Within r2SCAN+rVV10, hexagonal ZrTe2 [P63mc] is found to have a cell volume V of 189.8 Å³ and a number of atoms in the cell of 6.

Within GGA-PBEsol, CaMgCl4 [P4/mmm] is found to have a cell volume V of 134.9 Å³, a number of formula units Z of 1 and a volume per atom of 22.48 Å³.

monoclinic Mn2Ge3O8 [C2/m] was studied in r2SCAN+U, where its cell volume V (26 atoms) equals 279.0 Å³.

TiPd6Al5 [Immm] was studied in r²SCAN, where its cell volume V equals 347.5 Å³ and its number of atoms in the cell equals 24.

cubic Sm2Ti2O7 [Fd-3m] was studied in r²SCAN, where its cell volume V (88 atoms) equals 1071 Å³.

Within r²SCAN, hexagonal Mo2N [P63/mmc] is found to have a cell volume V of 143.8 Å³, a number of formula units Z of 4 and a volume per atom of 11.98 Å³.

orthorhombic TaGe [Immm] was studied in r²SCAN, where its cell volume V equals 139.1 Å³ and its number of formula units Z equals 4.

Within r²SCAN, Tl2Mn2ZrS4 [C2/m] is found to have a cell volume V of 400.0 Å³ and a number of formula units Z of 2.

Within GGA-PBEsol, TiIrRhGa [I-4m2] is found to have a cell volume V (Z = 2) of 111.9 Å³ and a volume per atom of 13.98 Å³.

rhombohedral Mg2AuZn3 [R-3m] was studied in PET-OMat-S (machine-learned potential), where its cell volume V (hexagonal axes) equals 309.8 Å³ and its number of atoms in the cell equals 18.

Within LDA+U, cubic TmCd3 [Pm-3m] is found to have a cell volume V (4 atoms) of 89.27 Å³.

Within r²SCAN, orthorhombic Ba3SiO [Imma] is found to have a cell volume V (20 atoms) of 616.3 Å³.